Computed values

Li₂PdF₄ (space group P2₁/c) was studied in r²SCAN, where its energy above hull equals 28 meV/atom, its cohesive energy equals 3.93 eV/atom and its density equals 4.36 g/cm³.